formula	symmetry	theory	result
TaW2MnB4	Pmm2	r²SCAN	modulus of the manganese nuclear quadrupole coupling e²Qq/h 13.5 MHz; highest-frequency Mn NQR line 3.69 MHz
Y$_3$CaSr$_3$Se$_8$	R-3m	r2SCAN+rVV10	modulus of the calcium nuclear quadrupole coupling e²Qq/h 0.307 MHz; highest-frequency Ca NQR line 0.066 MHz; electric field gradient V$_{zz}$ at Y 2.91 ×10²¹ V/m²; Y quadrupolar asymmetry parameter η$_Q$ 0.05
Cs2Mg(SeO3)2	R-3m	r²SCAN	modulus of the magnesium nuclear quadrupole coupling e²Qq/h 0.181 MHz; highest-frequency Mg NQR line 0.054 MHz; electric field gradient V$_{zz}$ at Se -34.2 ×10²¹ V/m²; Se quadrupolar asymmetry parameter η$_Q$ 0.00; electric field gradient V$_{zz}$ at O 13.7 ×10²¹ V/m²; O quadrupolar asymmetry parameter η$_Q$ 0.05
ScLa$_2$Tl$_3$Se$_6$	C2/m	r2SCAN+rVV10	modulus of the scandium nuclear quadrupole coupling e²Qq/h 3.95 MHz; highest-frequency Sc NQR line 0.841 MHz
IrZrBiO$_6$	P-31c	r²SCAN	modulus of the zirconium nuclear quadrupole coupling e²Qq/h 21.8 MHz; highest-frequency Zr NQR line 6.55 MHz; electric field gradient V$_{zz}$ at O 8.27 ×10²¹ V/m²; O quadrupolar asymmetry parameter η$_Q$ 0.33; modulus of the oxygen nuclear quadrupole coupling e²Qq/h 5.12 MHz; highest-frequency O NQR line 1.51 MHz
Pd$_2$MnTe$_2$	Ibam	r²SCAN	modulus of the palladium nuclear quadrupole coupling e²Qq/h 33.7 MHz; highest-frequency Pd NQR line 10.1 MHz; electric field gradient V$_{zz}$ at Te -11.3 ×10²¹ V/m²; Te quadrupolar asymmetry parameter η$_Q$ 0.15
double perovskite ReCrCa$_2$O$_6$	-	r2SCAN+U	modulus of the chromium nuclear quadrupole coupling e²Qq/h 5.25 MHz; highest-frequency Cr NQR line 3.02 MHz; electric field gradient V$_{zz}$ at Re -14.2 ×10²¹ V/m²; Re quadrupolar asymmetry parameter η$_Q$ 0.19; modulus of the rhenium nuclear quadrupole coupling e²Qq/h 667 MHz; highest-frequency Re NQR line 199 MHz
AlGaCu$_2$Te$_4$	I-42m	r2SCAN+rVV10	modulus of the gallium nuclear quadrupole coupling e²Qq/h 1.36 MHz; highest-frequency Ga NQR line 0.679 MHz; electric field gradient V$_{zz}$ at Al 0.077 ×10²¹ V/m²; Al quadrupolar asymmetry parameter η$_Q$ 0.00; modulus of the aluminum nuclear quadrupole coupling e²Qq/h 0.272 MHz; highest-frequency Al NQR line 0.082 MHz